First-principles data

vdW-DF2 gives tetragonal PdFe<sub>8</sub> (space group I4/mmm) a volume of the unit cell (Z = 2) of 235.0 Å³ and a volume per atom of 13.05 Å³. r²SCAN predicts that cubic Nb<sub>9</sub>Mo<sub>7</sub> (space group Pm-3m) has a volume of the unit cell of 269.3 Å³, a number of formula units Z of 1 and a volume per atom of 16.83 Å³.